Computed values

PBEsol predicts that the Mg-In-Hf-Ir compound Mg2InHf3Ir6 in Immm, orthorhombic has a unit cell volume (24 atoms) of 386.7 Å³.